First-principles data

## monoclinic SrTeSe$_{2}$ (space group Pm)
r2SCAN and r2SCAN+rVV10 results
largest component of the Pockels tensor: 67.9 pm/V
(n³r)_max: 2971 pm/V
largest n³r divided by the dielectric constant along the field: 98.2 pm/V

## monoclinic Pt$_{2}$Pd$_{5}$Ti$_{5}$ (space group C2/m)
r2SCAN results
N_3d(E$_{F}$) of Ti in states/(eV·Ti atom): 1.24
N_4d(E$_{F}$) of Pd in states/(eV·Pd atom): 0.23
N_5d(E$_{F}$) of Pt in states/(eV·Pt atom): 0.22

## tetragonal AuMn$_{2}$ (space group I4/mmm)
r2SCAN results
axial strain ε$_{a}$ (%) at a volume strain of 1%: 0.37
percentage lattice strain Δc/c at 1% volume dilatation: 0.27

## orthorhombic V$_{3}$TiB$_{4}$ (space group Pmm2)
r2SCAN results
formation energy from the elements: -0.91 eV/atom

## orthorhombic AgPt$_{2}$Mg$_{5}$ (space group Pbam)
r2SCAN results
n(Pt 5d) per atom summed over filled states: 9.5
E$_{F}$-referenced center of mass of the occupied Pt 5d partial DOS: -3.17 eV
n(Ag 4d) per atom summed over filled states: 9.9
E$_{F}$-referenced center of mass of the occupied Ag 4d partial DOS: -5.70 eV

## NbReSi (space group Ima2)
r2SCAN results
n(Nb 4d) per atom summed over filled states: 4.3
E$_{F}$-referenced center of mass of the occupied Nb 4d partial DOS: -3.21 eV
n(Re 5d) per atom summed over filled states: 6.1
E$_{F}$-referenced center of mass of the occupied Re 5d partial DOS: -3.11 eV
n(Si 3p) per atom summed over filled states: 2.8
E$_{F}$-referenced center of mass of the occupied Si 3p partial DOS: -4.45 eV

## monoclinic PdBaKF$_{6}$ (space group Cm)
r2SCAN results
distance between the nearest palladium and fluorine atoms: 1.96 Å
distance between the nearest barium and fluorine atoms: 2.68 Å
distance between the nearest potassium and fluorine atoms: 2.76 Å

## Sn2Pt2S6TeSe (space group Cm)
r2SCAN+D3(BJ) results
mean atomic volume: 22.5 Å^3/atom